Computed values

| Crystal | Symmetry | Case | Theory | Remark | Result |
|---|---|---|---|---|---|
| BaCrS2 | P4/nmm | - | r2SCAN | - | magnetic moment 0.00 μB/atom |
| Cu1 In1 S5 Zn3 | P1 | Zn_In defect, 1a (0.5, 0.06, 0.8) | r²SCAN with HSE06 band edges | - | transition level above valence band (0/-1) 0.14 eV; transition level below conduction band (0/-1) 2.04 eV |
| Lu1 Pd2 Si2 | I4/mmm | (101) facet, terminated by Lu over Pd | r2SCAN | - | work function 2.85 eV |
| Ag2TiSnS4 | Pmn21 | - | r2SCAN | - | nearest neighbours (Ti–S) 2.25 Å; nearest neighbours (Ag–S) 2.57 Å; nearest neighbours (Sn–S) 2.62 Å |
| Cd1 Mn2 Ti1 | P4/mmm | - | rSCAN | doubtful | theoretical band gap 0.00 eV |
| Hf3 O8 Sn1 | P2 | V_Hf defect, 1a (0, 0, 0) | r²SCAN with HSE06 band edges | - | unpaired electrons (charge +3) 1; unpaired electrons (charge +1) 1; unpaired electrons (charge -3) 1; unpaired electrons (charge -4) 0.00 |
| Cu4 Sc3 | I4/mmm | (001) biaxial strain, ε∥ = +1.6%, ε⊥ = 0 | HSE06 | - | density of states within about 0.2 eV of the Fermi level 0.388 states/eV per atom; spin polarisation near the Fermi level 17.69 %; largest spin moment on one atom 0.317 μB; energy relative to the unstrained cell 5.009 meV/atom; mean in-plane stress, positive in tension 2.850 GPa |
| VNi3Al2 | P4/mmm | - | r2SCAN | - | unscreened plasma energy of free electrons 3.98 eV; least unscreened plasma energy over polarisations 3.30 eV; lowest plasmon 17.78 eV; sunlight absorbed by an opaque piece 44 %; daylight through a 10 nm film 28 %; width of hyperbolic range 0.00 eV |
| Tl_Si at the GaP/Si(001) heterointerface | - | sheet concentration of 1.69×10¹⁴ atoms/cm² | r2SCAN | - | energy relative to the main interface site (in place of Si, in the interior of Si) 0.61 eV; energy relative to the main interface site (in place of Si, in the seventh atomic layer of Si) 0.61 eV; energy relative to the main interface site (in place of Si, in the third atomic layer of Si) 0.62 eV; energy relative to the main interface site (in place of Si, in the second atomic layer of Si) 0.51 eV; energy relative to the main interface site (in place of Si, in the first atomic layer of Si) 0.00 eV |
| ordered In0.4Al0.6N | R-3m | - | PBEsol | - | volume 10.0 Å³/atom |
| Bi4 La5 S1 | Immm | - | r²SCAN+rVV10 | - | colour CIELAB (L*) 67; colour CIELAB (a*) 0.00; colour CIELAB (b*) -1; colour CIELAB (C*) 1 |
| melt-quenched amorphous O63.64La18.18Si18.18 | - | Cu_Si defect | HSE06 | this method missed its lab check; a learned potential made the glass; only 3 of 6 sites gave a value | standard deviation over sites of the vertical level above valence band (charge -1 to 0) 0.09 eV |
| N4 Nb5 | I4/mmm | - | r2SCAN | - | density 7.91 g/cm³; energy above competing phases 145 meV/atom; cohesive energy 6.80 eV/atom; states at Fermi level 0.48 per eV per atom |
| melt-quenched amorphous (In2O3)0.258(SiO2)0.302(SnO2)0.289(MgO)0.151 | - | - | r²SCAN+rVV10 | a learned potential made the glass | harmonic heat capacity (500 K) 0.524 J/(g K); harmonic heat capacity (600 K) 0.544 J/(g K) |
| Bi1 Zn1 Zr6 | Pm-3 | - | r2SCAN | - | elastic constant (C11) 189 GPa; elastic constant (C12) 55.8 GPa; elastic constant (C44) 40.7 GPa |
| hexagonal Tb(OH)3 | P63/m | - | r2SCAN | - | rms displacement along one axis at 298 K (Tb) 0.075 Å; rms displacement along one axis at 298 K (O) 0.095 Å; rms displacement along one axis at 298 K (H) 0.187 Å |